Crystal  Symmetry  Case  Functional  Remark  Result
rhombohedral KLaTe2  R-3m, no. 166  -  r2SCAN+rVV10  -  ab-plane hole mass 0.61 m0; effective mass of holes in the c direction 2.3 m0
Ag2CdSnSe3S  Cm  N on Se's site, site 4b at 0.12 0.24 0.74  r2SCAN+rVV10 with HSE06 band edges  further charges may be stable  number of unpaired electrons per defect of charge 0 1; number of unpaired electrons per defect of charge -1 0.00
orthorhombic Pt4Cu3Ag2  Imm2, no. 44  -  DFT (PBEsol)  -  heat of formation 0.00 eV per atom
ScHf2InC  P4/mmm  -  r2SCAN meta-GGA  -  DOS at the Fermi level 0.43 per eV per atom
monoclinic Cu2ZnF8  P21/c, no. 14  -  HSE06 hybrid DFT  -  theoretical smallest valence-to-conduction band separation at the same k-point 3.16 eV; theoretical band gap including spin-orbit coupling 3.09 eV
cubic CaAcIn2  Fm-3m, no. 225  -  r2SCAN meta-GGA  -  average formation energy E_f for a vacancy set 0.76 eV
(11-1)-oriented monoclinic Al2Si2O7 surface  C2/c, no. 15  -  r2SCAN meta-GGA  -  surface ionization potential 8.33 eV
Sc2C  Pnnm  -  r2SCAN meta-GGA  -  energy above the hull (EAH) 92 meV per atom; cohesion energy 5.71 eV per atom; theoretical density 3.32 g/cm^3
tetragonal LiGaO2  P41212, no. 92  -  HSE06 hybrid DFT  -  heat of formation -2.10 eV per atom
PrLuO3 perovskite  -  300 K  r2SCAN meta-GGA  -  κL along a in a single 100 nm grain 1.9 W/(m·K); intragrain lattice thermal conductivity along b for a grain size of 100 nm 1.9 W/(m·K); lattice thermal conductivity along the c axis within a single 100 nm grain 1.8 W/(m·K)
rhombohedral TbH2Br  R-3m, no. 166  -  r2SCAN+rVV10  -  density of states effective mass for electrons 2.6 m0; Nc at 300 K 1.1e+20 cm⁻³; energy separation between the two lowest conduction bands 0.39 eV; hole mass 0.27 m0; DOS effective mass m*_DOS (holes) 0.66 m0; effective density of states at the valence band edge at 300 K 1.3e+19 cm⁻³
monoclinic Dy2OS2  P21/c, no. 14  -  r2SCAN meta-GGA  -  highest lattice vibrational frequency 529 cm⁻¹; average phonon frequency 227 cm⁻¹; Debye temperature from the mean lattice vibrational frequency 436 K; maximum phonon gap 69 cm⁻¹; phonon zero-point energy EZP 42.3 meV per atom; cV(298 K) 0.273 J g⁻¹ K⁻¹
CoCu7  Fm-3m  -  r2SCAN meta-GGA  -  bulk modulus B 161 GPa
BaAgScS3  Pnma  Ba vacancy, in the growth that favours it most  r2SCAN with HSE06 band edges  -  E_form at the VBM (q = 0) 1.85 eV; E_form at the VBM (q = -1) 1.88 eV; E_form at the VBM (q = -2) 2.02 eV
Sc2O2Se  P-3m1  -3% uniaxial strain along [0001]  HSE06 hybrid DFT  -  atomic volume 14.1 Å³ per atom
Na3AlF6  P21/c  -  PBE0  -  theoretical Eg 9.96 eV
hexagonal Ca3N2  P63/mmc, no. 194  -  r2SCAN meta-GGA  -  εs 18.2
SnSe0.375S0.625  Pnma, no. 62  randomly substituted solid solution  r2SCAN+rVV10  -  atomic volume 25.6 Å³ per atom
tetragonal Ca3Ta2O8  I41/a, no. 88  -  r2SCAN meta-GGA  without LO-TO splitting  highest phonon wavenumber at q = 0 (without LO–TO splitting) 840 cm⁻¹
(010)-oriented triclinic Sr3Ge2B6O16 surface  P-1, no. 2  outermost layer Sr, subsurface O, from the bulk band edges  HSE06 hybrid DFT  -  surface electron affinity (EA) 0.18 eV
LaSn  P21/m  -  r2SCAN meta-GGA  -  a 4.843 Å; lattice constant b 4.443 Å; lattice constant c 6.471 Å; theoretical density 6.626 g/cm^3; mean nearest-neighbor separation 3.185 Å; mean separation ⟨d⟩ between tin and its 9 closest neighbors 3.331 Å
monoclinic Ca3Ag2F8  P2/m, no. 10  -  r2SCAN shifted to the HSE06 gap  -  threshold energy for direct absorption of 1 per micrometer 4.41 eV; theoretical absorption edge offset above Eg 0.36 eV; threshold energy for direct absorption of 10 per micrometer 7.26 eV; direct optical absorption coefficient α at λ = 589 nm 0.00 per μm; ideal solar conversion efficiency of a 0.5 micron thick PV cell without phonon-assisted absorption 0.0 %
monoclinic La2FeCoGe2C  Cm, no. 8  -  r2SCAN meta-GGA  -  11 component of the elastic stiffness tensor in Voigt notation 183 GPa; 12 component of the elastic stiffness tensor in Voigt notation 32.7 GPa; 13 component of the elastic stiffness tensor in Voigt notation 34.4 GPa; 22 component of the elastic stiffness tensor in Voigt notation 181 GPa; 23 component of the elastic stiffness tensor in Voigt notation 72.6 GPa; 33 component of the elastic stiffness tensor in Voigt notation 129 GPa
tetragonal CaHfZn  P4/nmm, no. 129  -  r2SCAN meta-GGA  -  ε2^inter(0.5 eV) 40; ε2^inter(0.75 eV) 24; ε2^inter(1 eV) 21; ε2^inter(1.25 eV) 27; ε2^inter(1.5 eV) 25; ε2^inter(2 eV) 13